DFT results

With DFT-r2SCAN, we obtain for Ba2 Ni1 Pd3 Sb4 in P4̄m2, #115 an E_hull of 25 meV atom⁻¹, an E_coh of 3.90 eV/atom, an electronic DOS g(EF) of 0.54 per eV per atom, a band value of the electronic specific heat coefficient of 12.8 mJ/(mol K²), a density ρ of 7.87 g/cc and a SOC-corrected formation energy of -0.771 eV/atom.
Calculations on Pd3VTe4 in R3m with r²SCAN+rVV10 yield an E_hull of 138 meV atom⁻¹, an E_coh of 3.85 eV/atom, an electronic DOS g(EF) of 0.43 per eV per atom, a band value of the electronic specific heat coefficient of 8.08 mJ/(mol K²), a density ρ of 6.90 g/cc and a SOC-corrected formation energy of -0.300 eV/atom.
With DFT-r2SCAN, we obtain for Ag1 Ga3 Mg2 in Fmmm, #69 an E_hull of 39 meV atom⁻¹, an E_coh of 2.58 eV/atom, an electronic DOS g(EF) of 0.32 per eV per atom, a band value of the electronic specific heat coefficient of 4.56 mJ/(mol K²) and a density ρ of 5.58 g/cc.
Calculations on Hf1 Ni2 Sn2 in P4/nmm, #129 with DFT-r2SCAN yield an E_hull of 355 meV atom⁻¹, an E_coh of 4.57 eV/atom, an electronic DOS g(EF) of 0.35 per eV per atom, a band value of the electronic specific heat coefficient of 4.15 mJ/(mol K²), a density ρ of 9.84 g/cc and a SOC-corrected formation energy of -0.134 eV/atom.